We ran r2SCAN meta-GGA on Ca3MgIn12 (No. 123) and found that its modulus of rigidity (G) is 20.4 GPa, its tensile modulus is 52.7 GPa, its Poisson's ratio ν is 0.29, its density ρ is 6.23 g cm⁻³, its bulk modulus under hydrostatic loading is 42.4 GPa and its universal anisotropic index is 0.09. When C6H8K2O8 (P21/c) is calculated with r2SCAN+rVV10, the modulus of rigidity (G) is 17.5 GPa, the tensile modulus is 44.0 GPa, the Poisson's ratio ν is 0.26, the density ρ is 2.12 g cm⁻³, the bulk modulus under hydrostatic loading is 27.9 GPa and the universal anisotropic index is 0.83. We ran r2SCAN+rVV10 on Zr3NbS8 (No. 166) and found that its modulus of rigidity (G) is 21.2 GPa, its tensile modulus is 53.2 GPa, its Poisson's ratio ν is 0.25, its density ρ is 3.85 g cm⁻³, its bulk modulus under hydrostatic loading is 28.8 GPa and its universal anisotropic index is 9.6. When Sc5O2 (No. 15) is calculated with r2SCAN meta-GGA, the modulus of rigidity (G) is 64 GPa and the tensile modulus is 160 GPa.